Simulation summary

## ZrS3/SnS vdW heterojunction
r²SCAN+rVV10 with HSE06 band edges results
remark: this method failed a lab check: barrier for holes
hole barrier from the lower sheet into the upper: 1.404 eV

## ZrS2/MoxW1−xSe2 (x = 0.75) vdW heterojunction
r²SCAN+rVV10 with HSE06 band edges results
remark: this method failed a lab check: barrier for holes
hole barrier from the lower sheet into the upper: 1.40 eV

## ZrSeS/WSTe vdW heterojunction
r²SCAN+rVV10 with HSE06 band edges results
remark: unreliable, as it has next to no gap; this method failed a lab check: barrier for holes
hole barrier from the lower sheet into the upper: 1.113 eV

## Sb2Te3/WS2 vdW heterojunction
r²SCAN+rVV10 with HSE06 band edges results
remark: this method failed a lab check: barrier for holes
hole barrier from the lower sheet into the upper: -0.655 eV

## ZrSe3/PdS2 vdW heterojunction
r²SCAN+rVV10 with HSE06 band edges results
remark: this method failed a lab check: barrier for holes
hole barrier from the lower sheet into the upper: -0.374 eV

## Mo0.5W0.5S2 on PtS2
r²SCAN+rVV10 with HSE06 band edges results
remark: this method failed a lab check: barrier for holes
hole barrier from the lower sheet into the upper: -0.832 eV

## MoSi2N4/PtTeS vdW heterojunction
r²SCAN+rVV10 with HSE06 band edges results
remark: this method failed a lab check: barrier for holes
hole barrier from the lower sheet into the upper: -0.486 eV

## HfS2/MoSTe vdW heterojunction
r²SCAN+rVV10 with HSE06 band edges results
remark: unreliable, as it has next to no gap; this method failed a lab check: barrier for holes
hole barrier from the lower sheet into the upper: 1.669 eV

## CH/BiOBr vdW heterojunction
r²SCAN+rVV10 with HSE06 band edges results
remark: unreliable, as it has next to no gap; this method failed a lab check: barrier for holes
hole barrier from the lower sheet into the upper: -2.29 eV